Formula; Space group; System; Functional; Remark; Result; experiment
NiAg2O2; C2/m; (11-2) face, AgO-terminated, with Ni beneath; r²SCAN; -; workfunction 4.63 eV; -
GdSiO3; P2_1/c; -; PBEsol, at the ground state's structure; -; estimated depth of the Ce³⁺ 5d level below the conduction band edge 0.88 eV; -
Sn2ScY; Pmc2_1; -; r²SCAN; -; "optical reflectivity R at 450 nm 47 %; optical reflectivity R at 550 nm 45 %; optical reflectivity R at 633 nm 47 %; optical reflectivity R at 650 nm 47 %"; -
IGZO; P2/m; (Mg_Zn–Va_O) defect complex, ordered mixed crystal; HSE06; shallow levels aren't counted; "max. stable charge state 2 e; minimum stable charge 0 e"; -
Bi2CaO4; Imma; -; r²SCAN; -; mean atomic volume 17.0 Å3/atom; -
CaKAt3; Cmcm; -; r²SCAN+rVV10; -; mean atomic volume 42.6 Å3/atom; -
BaSc2Sb2; I4/mmm; -; r²SCAN+rVV10; -; "Ba-site Vzz -3.46 ×10²¹ V/m²; Ba-site field-gradient asymmetry parameter 0.00; magnitude of CQ(Ba) 19.8 MHz; highest Ba NQR frequency 9.88 MHz; Sc-site Vzz 2.19 ×10²¹ V/m²; Sc-site field-gradient asymmetry parameter 0.00"; -
RuBaCl6; C2/c; -; r²SCAN+rVV10; -; net magnetic moment μ 0.00 μ_B/atom; -
CaSrCs2I6; P2_1/c; -; PBEsol, at the ground state's structure; -; estimated depth of the Ce³⁺ 5d level below the conduction band edge 1.83 eV; -
Nb2Co6B; Fm-3m; -; r²SCAN; -; "ε′(633 nm) 13; imaginary dielectric function ε2(633 nm) 42"; -
AuPt2Te3; P-3m1; (0001) face, film 15.3 angstroms in thickness; r²SCAN; -; "⟨dNN⟩ 2.661 Å; film thickness (nucleus to nucleus) 13.30 Å; separation of the closest pair of atoms 2.611 Å"; -
Ca3Zn4; Cmcm; -; r²SCAN; -; mean atomic volume 23.5 Å3/atom; -
Zn3IrY3; C2/m; -; r²SCAN; -; "imaginary dielectric function ε2 (interband only) at 0.5 eV 83; imaginary dielectric function ε2 (interband only) at 0.75 eV 49; imaginary dielectric function ε2 (interband only) at 1 eV 37; imaginary dielectric function ε2 (interband only) at 1.25 eV 25; imaginary dielectric function ε2 (interband only) at 1.5 eV 18; imaginary dielectric function ε2 (interband only) at 2 eV 14"; -
monoclinic potassium hexachlorotellurate; -; -; r²SCAN+rVV10 shifted to the HSE06 gap; -; "long-wavelength refractive index 1.98; optical permittivity ε_opt 3.93; 589 nm refractive index 2.08; double refraction at long wavelengths 0.005; birefringence at a wavelength of 589 nm 0.002; Abbe's number 12"; -
Cd2KAtO6; R3; -; r²SCAN shifted to the HSE06 gap; -; "calculated onset–gap separation (E_onset − E_gap) 0.75 eV; photon energy at which the direct absorption coefficient reaches 10 μm⁻¹ 2.86 eV; α at 589 nm (direct transitions only) 0.31 per μm; ideal solar cell efficiency η (thickness L = 0.5 μm, direct absorption) 12.3 %"; -
Ce(SO4)2·4H2O; Fddd; -; r²SCAN + SOC; "The undoped crystal's own electrons and holes change the coefficient by 10 μV/K or more up to 10¹⁸ per cm³ at 900 K, and the second set's often at heavier doping and lower temperature too. Those values hang on the gap, and on giving electrons and holes the same relaxation time. r2SCAN usually makes a gap too narrow. HSE06 gives these bands a gap of 2.56 eV; The holes are so heavy that they may hop rather than move in bands, which the calculation assumes"; "Seebeck coefficient along a at zero doping and T = 900 K 815 μV K⁻¹; Seebeck coefficient along b at zero doping and T = 900 K 704 μV K⁻¹"; -
2H-WS2; P63/mmc; -; PBEsol on HSE06 bands + SOC; -; "directionally averaged electron mobility at 300 K 213.7 cm2/V·s; basal-plane electron mobility at 300 K 213.3 cm2/V·s; 300 K electron mobility along the crystallographic c-axis 214.6 cm2/V·s; electron mobility μe in the loading direction at T = 300 K 213.3 cm2/V·s; mean electron mobility transverse to the applied stress at 300 K 213.9 cm2/V·s; one-third of the trace of the hole mobility tensor at 300 K 869.5 cm2/V·s"; -
NbLaBa2O6; Fm-3m; -; r²SCAN; -; B0 133 GPa; -
InZn3Au5; P6_3/mcm; -; r²SCAN; -; "shortest Au–Zn distance 2.56 Å; shortest Au–In distance 2.86 Å; nearest-neighbour Au–Au distance 2.87 Å"; -
antiperovskite Sr3SnO; Pm-3m; holes; HSE06 + SOC; -; "Seebeck coefficient S at T = 300 K and doping concentration 1e+19 cm⁻³ 77 μV K⁻¹; Seebeck coefficient S at T = 300 K and doping concentration 1e+20 cm⁻³ 38 μV K⁻¹"; -
HfSc3Ag3Se8; R-3m; -; r²SCAN; -; "shear modulus G 16.6 GPa; Young's modulus 45.5 GPa; Poisson's ratio σ 0.37; D_calc 6.03 g/cm^3; bulk modulus (K) 57.0 GPa; universal anisotropy index A^U 5.2"; -
PbSn5Te6; C2/m; -; HSE06; doubtful; average electron effective mass 0.12 m_e; -
Zr5SnGe2; I4/mcm; -; r²SCAN; -; "imaginary dielectric function ε2 (interband only) at 3 eV 12; imaginary dielectric function ε2 (interband only) at 5 eV 11"; -
chalcopyrite BeGeP2; -; -; HSE06+D3; -; calculated electronic band gap 1.51 eV; -
GaRh2La2; Immm; -; r²SCAN; -; "La-5d N(EF) per eV per La atom 0.63; La-4f N(EF) per eV per La atom 0.088; Rh-4d N(EF) per eV per Rh atom 0.42; Ga-4s N(EF) per eV per Ga atom 0.047; Ga-4p N(EF) per eV per Ga atom 0.72"; -
CuP2; P21/c; at 600 K; r²SCAN; -; "κL 1.4 W/(m K); lattice contribution to thermal conductivity in the isotopically pure limit 1.4 W/(m K); lattice thermal conductivity κL for 100 nm grains 1.1 W/(m K); phononic thermal diffusivity 0.54 mm²/s; CV per unit volume 2.49 MJ/(m³ K); specific-heat-weighted anharmonic phonon linewidth in percent of frequency 7.6"; -
KErTe2(10-11) (R-3m) grown on Ca2GeO4(100) (Pnma); -; -; r²SCAN+rVV10 with HSE06 band edges; 4f levels left out; "valence band lineup (KErTe2 measured from Ca2GeO4) 1.63 eV; conduction band lineup (KErTe2 measured from Ca2GeO4) -2.18 eV"; -
La3Ge3Si; Imm2; -; r²SCAN; -; "Si-site Vzz -4.55 ×10²¹ V/m²; Si-site field-gradient asymmetry parameter 0.06"; -
monoclinic gadolinium oxide; C2/m; -; r²SCAN; without scattering by spins; "BTE-calculated LTC along the a axis at 300 K using r2SCAN 3.03 W/(m K); b-axis lattice thermal conductivity at 300 K from the Boltzmann transport equation with r2SCAN 3.20 W/(m K); c-axis κ_lat at 300 K from first-principles Boltzmann transport (r²SCAN) 2.44 W/(m K); average lattice thermal conductivity κL at 300 K without isotope scattering (Boltzmann transport equation, r2SCAN) 2.90 W/(m K); largest principal value of the r2SCAN BTE lattice thermal conductivity tensor at 300 K 3.20 W/(m K)"; Gd2O3 (Ia-3): thermal conductivity 0.1 W/(cm K)
PbAgNd; P6_3mc; -; r²SCAN + SOC; The undoped crystal's own electrons and holes change the coefficient by 10 μV/K or more up to 10²⁰ per cm³ at 300 K, up to 10²⁰ at 600 K and up to 10²⁰ at 900 K, and the second set's often at heavier doping and lower temperature too. Those values, of which some even have their sign reversed, hang on the overlap, and on giving electrons and holes the same relaxation time. r2SCAN can close a real gap. In the DFT code and without spin-orbit coupling, HSE06 gives these bands no gap; "Seebeck coefficient along a at zero doping and T = 300 K -17 μV K⁻¹; Seebeck coefficient along a at zero doping and T = 600 K -23 μV K⁻¹; Seebeck coefficient along a at zero doping and T = 900 K -23 μV K⁻¹; Sc (undoped, 300 K) -46 μV K⁻¹; Sc (undoped, 600 K) -73 μV K⁻¹; Sc (undoped, 900 K) -74 μV K⁻¹"; -
NiPtCaSi2; I-4m2; -; HSE06; -; min. optical phonon freq. at Γ (imag. as negative) 126.5 cm^-1; -
Mg6CaBa5; Immm; -; r²SCAN; -; "elastic stiffness constant C44 17.3 GPa; elastic stiffness constant C55 4.1 GPa; elastic stiffness constant C66 16.7 GPa"; -